We ran strained cells' stresses (r2SCAN+rVV10) on orthorhombic AgInTeSe (I212121) (temperature: 600, bands: hse06, carriers: electrons, doping: 19) and found that its longitudinal modulus C_L as entered in AMSET is 65 GPa. We ran strained cells' stresses (r2SCAN) on rhombohedral ordered Mg0.5Hg0.5Te (R3m) and found that its longitudinal modulus C_L as entered in AMSET is 57 GPa.